Calculated properties

| Compound | Theory | Result |
|---|---|---|
| single-layer PdSe₂ in contact with RuO₂(110) | r2SCAN+rVV10 | rigid work of separation 0.637 J/m2; out-of-plane spacing between the 2D layer and the electrode 1.92 angstrom; work function Φ of the contact 5.52 eV; vacuum level change (sheet-covered minus bare surface) -0.428 eV |
| Pm-3m Pd3Sn(111) on Cmcm FeAl6(001) | r2SCAN+rVV10 | ideal work of separation (W_sep) 3.06 J/m2; shortest nearest-neighbor distance across the interface 2.40 angstrom; contact potential difference Φ(film) − Φ(substrate) 0.10 eV |